First-principles data

Formula; Space group; Case; Method; Change of the cell's net moment with one N atom added [μB]
HfTi2C2; R-3m, rhombohedral; interstitial N atom (N_i); DFT-r2SCAN; 0.00